Pt4NiV3 [Pmmm] by r2SCAN -> energy of formation -0.53 eV/atom
Zn3Au4Y2 [Cmce] by r2SCAN -> energy of formation -0.63 eV/atom
Fe3SnV2(PO4)6 [P1] by r2SCAN+U -> energy of formation -2.29 eV/atom
Pd2DyGe [Pnma] by r2SCAN -> energy of formation -0.95 eV/atom
SiC7 [Cm] by r2SCAN-L (remark: doubtful: it includes the strain energy of another functional's geometry) -> energy of formation 0.39 eV/atom
CdIn2S4 [Fd-3m] by r2SCAN -> energy of formation -0.81 eV/atom
LaCoGe [P4/nmm] by r2SCAN -> energy of formation -0.60 eV/atom
AgCd2AlS4 [Ama2] by PBEsol -> energy of formation -0.63 eV/atom
Ga3NiSc3 [C2/m] by r2SCAN -> energy of formation -0.67 eV/atom
Be2Ge2PBiAs2 [C2] by r2SCAN+D3(BJ) -> energy of formation -0.10 eV/atom
CuNi14As [Amm2] by r2SCAN -> energy of formation 0.01 eV/atom
Zn4HgS2Se3 [R3m] by r2SCAN -> energy of formation -0.74 eV/atom
PdTiHf [P4/mmm] by r2SCAN -> energy of formation -0.47 eV/atom
silicon(IV) oxide [Ibam] by r2SCAN -> energy of formation -3.00 eV/atom; vs measured: SiO2 (α-quartz): formation enthalpy = -910.7 kJ/mol, or -3.146 eV/atom (298 K, assessed for consistency with phase equilibria)
Sr2Mg12Pd7 [P-6] by r2SCAN -> energy of formation -0.51 eV/atom
Sc2GeCl2 [R-3m] by HSE06+D3(BJ) (remark: doubtful: it includes the strain energy of another functional's geometry) -> energy of formation -1.73 eV/atom